First-principles data

Compound & Symmetry & Case & Theory & Remark & Result \\
\hline
trigonal SrZn2As2 (10-11)/tetragonal AlGaAs2 (100) [zincblende (110)] stack & - & - & r2SCAN+rVV10 with HSE06 band edges & - & VBO (SrZn2As2 − AlGaAs2) 0.49 eV; CBO (SrZn2As2 − AlGaAs2) -0.17 eV \\
monoclinic Sn2Be2As3P(111) & C2 & - & DFT (r2SCAN) & may be polar & surface energy σ 0.9 J/m² \\
amorphous 41.9SnO2·16.3In2O3·20.9ZnO·20.9ZrO2 & - & - & r2SCAN+rVV10 & a learned potential made the glass & c_v (harmonic, 100 K) 0.172 J g⁻¹ K⁻¹; c_v (harmonic, 150 K) 0.255 J g⁻¹ K⁻¹; c_v (harmonic, 200 K) 0.318 J g⁻¹ K⁻¹; c_v (harmonic, 250 K) 0.365 J g⁻¹ K⁻¹; c_v (harmonic, 300 K) 0.398 J g⁻¹ K⁻¹; c_v (harmonic, 400 K) 0.441 J g⁻¹ K⁻¹ \\
tetragonal InAuCu2S4 & I-42m & - & DFT (r2SCAN) & - & imaginary part of the dielectric constant due to interband transitions at 3 eV 2.8; imaginary part of the dielectric constant due to interband transitions at 5 eV 5.6 \\
orthorhombic ZnTmCsTe3 & Cmcm & V_{Zn} & r2SCAN+rVV10 with HSE06 band edges & further charges may be stable & ZPL of the conduction-band-to-defect transition (initial charge state -1) 1.42 eV; reorganization energy for electron capture by the q = -1 defect 0.47 eV; avg. phonon energy (e⁻ capture at q = -1) 11 meV; HR factor S, lower limit (e⁻ capture, charge state -1) 42.3; classical nonradiative multiphonon (NMP) barrier for electron capture in charge state -1 0.47 eV; E_em (radiative e⁻ capture, initial charge -1) 0.94 eV \\
rhombohedral Co5Fe3 & R-3m & - & DFT (r2SCAN) & - & net magnetic moment μ 2.3 Bohr magnetons per atom \\
amorphous 24.2Al2O3·46HfO2·29.8MgO & - & - & r2SCAN+rVV10 & a learned potential made the glass & density ρ 6.11 g/cm3 \\
a-Al28.57Mg14.29O57.14 & - & C_{i}, mean over sites & DFT (r2SCAN) & the same calculation in HSE06 failed its lab check; a learned potential made the glass & (+2/0) CTL above the VBM 2.41 eV; (+1/-1) CTL above the VBM 2.40 eV; (-1/-3) CTL above the VBM 3.36 eV; (+2/-1) CTL above the VBM 2.44 eV; (+1/-2) CTL above the VBM 2.77 eV \\
Cu3InTiS4 & P21/m & - & DFT (r2SCAN) & - & formation energy per atom -0.7 eV atom⁻¹ \\
orthorhombic Cd4Ca & Immm & - & DFT (r2SCAN) & - & real permittivity ε′ at 633 nm -10; imaginary dielectric function ε_2(633 nm) 18 \\
hexagonal TaKSe2 & P63/mmc & temperature: 300 & Boltzmann equation in the hybrid HSE06 & - & κ_l,avg (HSE06, T = 300 K) 7.8 W/(m·K); lattice thermal conductivity along the least conductive direction at 300 K (BTE, HSE06) 2.72 W/(m·K); ratio of maximum to minimum directional lattice thermal conductivity at 300 K from the Boltzmann transport equation with HSE06 3.80; mean relative phonon linewidth at 300 K (BTE, HSE06) 0.73 %; coherence (tunnelling) conductivity normalised to total κ_L at 300 K (HSE06 + BTE) 0.96 % \\
orthorhombic TiMnSr4O8 & Cmmm & - & r2SCAN+U and HSE06 & - & low-frequency dielectric constant 25 \\
rhombohedral AgPd4 & R-3m & neutral V_{Ag}, 35-atom cell, Pd-rich & hybrid DFT (HSE06) & doubtful: it includes the strain energy of another functional's geometry & defect formation energy 1.0 eV \\
Hf2Zr2MnFe3 & P4/mmm & 4 + 4 superlattice & BEEF-vdW & - & maximum site-projected spin moment 0.000 μB \\
hexagonal AlGa2Zn3 & P63/mmc & - & DFT (r2SCAN) & - & imaginary part of the dielectric constant due to interband transitions at 3 eV 5.2; imaginary part of the dielectric constant due to interband transitions at 5 eV 1.2 \\
zinc-blende GaSb & F-43m & Ga on Sb's site next to Te on Sb's site & hybrid DFT (HSE06) & shallow levels aren't counted & only stable charge state -1 e \\